{"compound": "orthorhombic Ag2In", "space_group": "Cmcm, no. 63", "method": "DFT (r2SCAN)", "unit cell volume [Å³]": 227.0, "number of formula units Z": 4}
{"compound": "orthorhombic LiMnCrO4", "space_group": "Imma, no. 74", "method": "r2SCAN+U", "unit cell volume (Z = 4) [Å³]": 275.0}
{"compound": "orthorhombic VAl", "space_group": "Cmmm, no. 65", "method": "DFT (r2SCAN)", "unit cell volume [Å³]": 56.14, "number of formula units Z": 2}
{"compound": "rhombohedral LiF3", "space_group": "R-3m, no. 166", "method": "WC", "remark": "doubtful: it relaxed to a cell whose proportions differ from the given one's by over 8%", "unit cell volume (hexagonal axes, Z = 3) [Å³]": 129.4, "volume per atom [Å³]": 10.78}
{"compound": "cubic Fe2CoNi", "space_group": "Fm-3m, no. 225", "method": "DFT (r2SCAN)", "unit cell volume [Å³]": 183.7, "number of formula units Z": 4}
{"compound": "monoclinic InGaCdO4", "space_group": "Cm, no. 8", "method": "DFT (LDA)", "unit cell volume (Z = 2) [Å³]": 175.7, "volume per atom [Å³]": 12.55}
{"compound": "Au2Ga2SeTe3", "space_group": "C2", "method": "vdW-DF-cx", "unit cell volume (16 atoms) [Å³]": 470.1, "volume per atom [Å³]": 29.38}
{"compound": "BiRuSe", "space_group": "P21/c", "method": "DFT (r2SCAN)", "unit cell volume [Å³]": 254.5, "number of atoms in the cell": 12}
{"compound": "trigonal SnGe6Pb", "space_group": "P3m1, no. 156", "method": "SevenNet-0 (machine-learned potential)", "unit cell volume [Å³]": 223.5, "number of atoms in the cell": 8}
{"compound": "AlTaO4", "space_group": "Cmc21", "method": "DFT-PBE", "unit cell volume (Z = 4) [Å³]": 293.9}
{"compound": "monoclinic Sr2ZrCP4", "space_group": "C2/m, no. 12", "method": "DFT-PBE", "unit cell volume [Å³]": 355.2, "number of formula units Z": 2}
{"compound": "orthorhombic CdZn2Te3", "space_group": "Imm2, no. 44", "method": "MACE-MPA-0 (machine-learned potential)", "unit cell volume [Å³]": 383.9, "number of atoms in the cell": 12}